Simulation summary

Mg2Ir5Pt5Zn8 (P4/mmm); DFT-r2SCAN; total magnetic moment per formula unit 0.00 μB
FeS (F-43m); DFT-r2SCAN (remark: another spin order may be lower); net moment 0.96 μB/formula unit